CuAu (101) on InTaO4 (−111)
functional: r2SCAN+rVV10
remark: this method failed a lab check: a work of adhesion's change between two substrates
work of separation: 0.99 J/m²
work of adhesion (at most twice the metal's surface energy): 0.99 J/m²
contact angle: 107 degrees

MgSiAs2 (magnesium silicon arsenide) (Pna2_1, no. 33)
functional: r2SCANh
electronic permittivity: 8.15
lowest optical vibration at Γ: 67 cm⁻¹
highest vibration at Γ, with the longitudinal shift: 434 cm⁻¹

1T-platinum disulfide, (10-10) biaxial strain, ε = +1.5%
functional: HSE06+D3
calculated smallest direct gap: 1.699 eV

Rb2CuCl2F4 (I4/mmm, no. 139)
functional: DFT (r2SCAN)
magnetic moment: 0.00 μB/atom

ZrSiTe4 (Cmc2_1, no. 36), at a temperature of 600 K
functional: r2SCAN+rVV10
frequency below which heat is carried in 100 nm grains (50%): 44 cm-1
frequency below which heat is carried in 100 nm grains (90%): 89 cm-1

magnesium aluminum sulfide (Mg2Al2S5) (P-3m1, no. 164), point defect Li_Mg
functional: r2SCAN+rVV10 with HSE06 band edges
transition level above valence band (0/-1): 0.68 eV
transition level below conduction band (0/-1): 2.26 eV

Al4TeSeS2 (R3m, no. 160)
functional: PET-OMAD-S+D3(BJ) (machine-learned potential)
volume: 23.1 Å³/atom

calcium zinc oxide (Ca3ZnO4) (P4/mmm, no. 123)
functional: DFT (r2SCAN)
gap slope with pressure: 33.6 meV/GPa
calculated gap slope with log volume: -4.13 eV
calculated least direct gap slope with log volume: -4.72 eV
hydrostatic bulk modulus: 123 GPa

orthorhombic PdS2 (001) grown on tetragonal ScVO4 (101)
functional: r2SCAN+rVV10 with HSE06 band edges
valence offset (film less substrate): 1.90 eV
conduction offset (film less substrate): -1.33 eV

intermetallic BaPd4In6 (P-6m2, no. 187)
functional: DFT (r2SCAN)
reflectance (450 nm): 53 %
reflectance (550 nm): 68 %
reflectance (633 nm): 71 %
reflectance (650 nm): 72 %

intermetallic YAuZn2 (Cmcm, no. 63)
functional: DFT (r2SCAN)
width of hyperbolic range: 0.00 eV
mean interband ε2 from 800 to 2500 nm: 33

trigonal Te (10-10) on orthorhombic Al4CO4 (010)
functional: r2SCAN+rVV10
work of separation: 0.58 J/m²
shortest distance across: 2.16 Å
interface dipole: -1.13 eV

bismuth chromium fluoride (BiCrF6) (R-3, no. 148)
functional: r2SCAN+U
shear modulus: 19.8 GPa
Young's modulus: 44.5 GPa
Poisson ratio: 0.12
density: 5.32 g/cm³
hydrostatic bulk modulus: 16.5 GPa
universal anisotropy index: 6.2

Hf3CO4 (Cmcm)
functional: DFT (r2SCAN)
bulk modulus: 192 GPa

strontium calcium telluride (Sr2CaTe3) (P-3m1, no. 164)
functional: r2SCAN+rVV10 shifted to the HSE06 gap
refractive index at long wavelengths: 2.35
electronic permittivity: 5.54
refractive index at 589 nm: 2.52
birefringence at long wavelengths: 0.002
birefringence at 589 nm: 0.003
onset of direct absorption at 1 per μm: 3.31 eV

thallium vanadium fluoride (Tl2VF6) (Immm, no. 71)
functional: r2SCAN+U
electron effective mass: 8.30 m_e